r²SCAN+rVV10 gives Au₂BiSb in Pmmn a spectral width of the hyperbolic regime of 0.00 eV and an interband ε2 averaged over 800–2500 nm of 41.